{"compound": "tetragonal Np2O2IBr", "space_group": "P4mm, no. 99", "method": "r2SCAN+rVV10", "electron density of states mass [m_e]": 1.0, "effective density of conduction states at 300 K [per cm³]": 2.6e+19, "distance to the next conduction band of its spin [eV]": 0.23, "distance to the conduction bottom of the other spin [eV]": 0.37, "hole mass [m_e]": 5.5, "hole density of states mass [m_e]": 5.0}
{"compound": "cubic Zr6AuBi", "space_group": "Pm-3, no. 200", "method": "r²SCAN", "states at the Fermi level per eV per atom of its element (Zr 4d)": 0.66, "states at the Fermi level per eV per atom of its element (Au 5d)": 0.062, "states at the Fermi level per eV per atom of its element (Bi 6s)": 0.027, "states at the Fermi level per eV per atom of its element (Bi 6p)": 0.21}
{"compound": "orthorhombic Sc4BSe3", "space_group": "Cmmm, no. 65", "method": "r²SCAN", "reflectance (450 nm) [%]": 29, "reflectance (550 nm) [%]": 29, "reflectance (633 nm) [%]": 34, "reflectance (650 nm) [%]": 35}
{"compound": "orthorhombic Tb3Tl5", "space_group": "Cmcm, no. 63", "system": "(110) face, outermost layer half a layer of Tl, subsurface Tl", "method": "r²SCAN", "outer atoms move out from slab middle (Tl) [Å]": 0.23}
{"compound": "trigonal CsMnInCl6", "space_group": "P312, no. 149", "system": "(11-20) face, 9.8 Å film", "method": "vdW-DF2", "largest spin moment on one atom [μB]": 4.422}
{"compound": "rhombohedral RbAuF6", "space_group": "R-3m, no. 166", "method": "GGA-PBEsol", "formation energy [eV per atom]": -1.56}
{"compound": "BiGaTeO6", "space_group": "P312", "system": "at 600 K", "method": "r²SCAN", "lattice thermal conductivity (a) [W/(m K)]": 3.1, "lattice thermal conductivity (b) [W/(m K)]": 3.1, "lattice thermal conductivity (c) [W/(m K)]": 2.5}
{"compound": "tetragonal Ba2TiSe2S2", "space_group": "I4/mmm, no. 139", "method": "r2SCAN+rVV10", "mean Bader basin volume (Ba) [Å³]": 26.3, "mean Bader basin volume (Ti) [Å³]": 9.1, "mean Bader basin volume (Se) [Å³]": 37.5, "mean Bader basin volume (S) [Å³]": 24.6}
{"compound": "monoclinic Hg2ZnSTe2", "space_group": "Cm, no. 8", "method": "r²SCAN", "volume [Å³ per atom]": 29.7}
{"compound": "monoclinic Ti2V2C3", "space_group": "C2/m, no. 12", "method": "r2SCAN, from the optical spectrum", "plasma energy of the free electrons [eV]": 3.41}
{"compound": "tetragonal CeRhSi3", "space_group": "I4mm, no. 107", "system": "(101) face, outermost layer Si, subsurface Si and Rh", "method": "r²SCAN", "work function [eV]": 4.90}
{"compound": "Cu6SnO8", "space_group": "Fm-3m", "system": "at 1.5 GPa", "method": "MGGAC", "density of states within about 0.4 eV of the Fermi level [states/eV per atom]": 0.433}
{"compound": "CoCrSe3", "space_group": "Cmc21", "method": "HSE", "theoretical band gap [eV]": 0.00}
{"compound": "tetragonal Ca2BiF2", "space_group": "I4/mmm, no. 139", "method": "r²SCAN", "elastic constant (C11) [GPa]": 86.2, "elastic constant (C12) [GPa]": 49.6, "elastic constant (C13) [GPa]": 31.4, "elastic constant (C33) [GPa]": 99.9, "elastic constant (C44) [GPa]": 28.6, "elastic constant (C66) [GPa]": 26.5}
{"compound": "InF3", "space_group": "R-3c", "method": "GGA-PBEsol", "static dielectric constant": 6.2}
{"compound": "Ba11Sb10", "space_group": "Immm", "method": "r2SCAN+rVV10", "plasma frequency [eV]": 0.42, "rms Fermi velocity [×10⁵ m/s]": 2.72, "resistivity times mean free path [×10⁻¹⁶ Ω m²]": 932, "lowest plasma frequency [eV]": 0.35, "highest plasma frequency [eV]": 0.52, "resistivity times mean free path along best axis [×10⁻¹⁶ Ω m²]": 920}
{"compound": "orthorhombic Li2PO2N", "space_group": "Cmc21, no. 36", "system": "at 300 K", "method": "r²SCAN", "median free path (heat carriers) [nm]": 56, "median speed (heat carriers) [km/s]": 4.4, "median lifetime (heat carriers) [ps]": 12}
{"compound": "LaTaGe3", "space_group": "P63/mmc", "method": "r²SCAN", "states at the Fermi level [per eV per atom]": 0.47}
{"compound": "hexagonal TlRbLa2O4", "space_group": "P-6m2, no. 187", "system": "on the lattice of CsRbLa2O4", "method": "GGA-PBEsol", "bulk modulus [GPa]": 60}
{"compound": "La2Au3In", "space_group": "Fmmm", "method": "r²SCAN", "unscreened plasma energy of free electrons [eV]": 3.82, "least unscreened plasma energy over polarisations [eV]": 3.73, "lowest plasmon [eV]": 11.58, "plasmonic quality −ε1/ε2 at 633 nm": 0.45, "sunlight absorbed by an opaque piece [%]": 39, "daylight through a 10 nm film [%]": 37}
{"compound": "BNSO5F2", "space_group": "P1", "method": "rev-vdW-DF2", "density [g/cm³]": 2.27, "energy above competing phases [meV/atom]": 5}
{"compound": "L21 Pd2HfAl", "method": "r²SCAN", "strongest Raman line [cm-1]": 74}
{"compound": "orthorhombic Y6RuRh5", "space_group": "Cmmm, no. 65", "method": "r²SCAN", "states at the Fermi level per eV per atom of its element (Y 4d)": 0.27, "states at the Fermi level per eV per atom of its element (Ru 4d)": 0.36, "states at the Fermi level per eV per atom of its element (Rh 4d)": 0.34}
{"compound": "tetragonal CuCdF4", "space_group": "I4/mcm, no. 140", "method": "r2SCAN+U", "magnetic moment [μB per atom]": 0.00}